Computed values

At the r2SCAN meta-GGA level, Cu2GeHgS2Te2 (space group Fmm2) ((010) biaxial strain, ε = +0.8%) (remark: without LO-TO splitting) shows a highest Γ-point phonon frequency of 307 cm⁻¹. At the DFT (PBEsol) level, Sn9Si7 (space group P3m1) (at 4 GPa) shows a density of states within about 0.4 eV of the Fermi energy of 0.176 states/eV per atom. At the DFT (PBEsol) level, Bi2SnTe (space group I-42d) shows an average volume per atom of 40.9 Å3/atom. According to r2SCAN meta-GGA, K3O7ScSi2 (space group P63/mmc) (at a temperature of 300 K) has a median heat-carrier speed of 2.9 km/s.